formula & symmetry & case & functional & remark & result \\
\hline
Ag2Pd4Sr & #139 & - & r²SCAN & - & average Bader charge of Sr 1.39 e; average Bader charge of Pd -0.35 e; average Bader charge of Ag 0.00 e \\
Fe6Co2Pt3Ni & Amm2 & +2.25% biaxial strain in the (100) plane & PBEsol & doubtful & energy relative to the unstrained structure 6.284 meV atom⁻¹ \\